DFT results

Calculations on CB electrons in Sr<sub>2</sub>PN<sub>3</sub> (Cmce) with r²SCAN + spin-orbit coupling yield a Seebeck coefficient at 900 K (doping 1e+18 per cm³) of -643 μV/K, a Seebeck coefficient at 900 K (doping 1e+19 per cm³) of -446 μV/K, a Seebeck coefficient at 900 K (doping 1e+20 per cm³) of -258 μV/K and a Seebeck coefficient at 900 K (doping 1e+21 per cm³) of -105 μV/K.
Calculations on mobile holes (h⁺) in MgCd<sub>2</sub>S<sub>3</sub> (magnesium cadmium sulfide) (Imm2) with HSE06 + spin-orbit coupling yield a Seebeck coefficient at 900 K (doping 1e+18 per cm³) of 759 μV/K, a Seebeck coefficient at 900 K (doping 1e+19 per cm³) of 560 μV/K, a Seebeck coefficient at 900 K (doping 1e+20 per cm³) of 364 μV/K and a Seebeck coefficient at 900 K (doping 1e+21 per cm³) of 182 μV/K.
With HSE06 + spin-orbit coupling, we obtain for mobile holes (h⁺) in SnSbBS<sub>4</sub> (P2<sub>1</sub>) a Seebeck coefficient at 900 K (doping 1e+18 per cm³) of 697 μV/K, a Seebeck coefficient at 900 K (doping 1e+19 per cm³) of 499 μV/K, a Seebeck coefficient at 900 K (doping 1e+20 per cm³) of 301 μV/K and a Seebeck coefficient at 900 K (doping 1e+21 per cm³) of 108 μV/K.
With HSE06 + spin-orbit coupling, we obtain for CB electrons in NaMgH<sub>3</sub> (sodium magnesium hydride) (Pnma) a Seebeck coefficient at 900 K (doping 1e+18 per cm³) of -640 μV/K, a Seebeck coefficient at 900 K (doping 1e+19 per cm³) of -444 μV/K, a Seebeck coefficient at 900 K (doping 1e+20 per cm³) of -265 μV/K and a Seebeck coefficient at 900 K (doping 1e+21 per cm³) of -147 μV/K.